First-principles data

According to r2SCAN+rVV10 with HSE06 band edges, cubic ThRh3(100) on top of monoclinic AlNbO4(001) (remark: this method failed a lab check: a barrier's change between two metals on one substrate) has an electron barrier of 0.96 eV and a hole barrier of 4.15 eV. According to r2SCAN+U, tetragonal Mg6CoMnO8 in P4/mmm, No. 123 (at 300 kelvin) has a lattice thermal conductivity within one 100 nm grain (a) of 12 W/(m K), a lattice thermal conductivity within one 100 nm grain (b) of 12 W/(m K) and a lattice thermal conductivity within one 100 nm grain (c) of 12 W/(m K). According to r²SCAN, tetragonal VCrPt6 in P4/mmm, No. 123 (ε_biax = +1.5% in the (001) plane, all other strains zero) has a magnetic moment of 0.53 μB per atom. At the r²SCAN level, Chevrel-phase SrMo6Se8 shows a mean Bader basin volume (Sr) of 19.4 Å³, a mean Bader basin volume (Mo) of 14.3 Å³ and a mean Bader basin volume (Se) of 27.7 Å³. At the r2SCAN+rVV10 level, tetragonal Ba2OSe in P4/nmm, No. 129 shows a distance to the next valence band of 0.02 eV. According to r²SCAN, hexagonal V2RhC in P6_3/mmc, No. 194 has an absorption of a small sphere in water (400 to 700 nm) of 11 μm²/μm³ and an absorption of a small sphere in water (700 to 1350 nm) of 3.0 μm²/μm³. According to HSE06 + spin-orbit coupling, conduction-band electrons in tetragonal MgZnS2 in P-4m2, No. 115 has a Seebeck coefficient at 300 K (doping 1e+18 per cm³) of -307 μV/K, a Seebeck coefficient at 300 K (doping 1e+19 per cm³) of -131 μV/K and a Seebeck coefficient at 300 K (doping 1e+20 per cm³) of -35 μV/K. According to r2SCAN+rVV10 shifted to the HSE06 gap, tetragonal MgZnPo2 in I-42d, No. 122 has a calculated onset above band gap of 0.06 eV, an onset of direct absorption at 10 per μm of 2.58 eV, a direct absorption at 589 nm of 5.9 per μm and an efficiency of an ideal solar cell 0.5 μm thick by direct absorption of 30.7 %.